DFT results

According to r²SCAN+rVV10, Cs2KSn2Br7 (I4/mmm) has an electron band mass of 0.26 m0.
According to HSE06, CsTiSe2 (C2/c) (-3% biaxial strain in the (100) plane) has an electron band mass of 1.74 m0.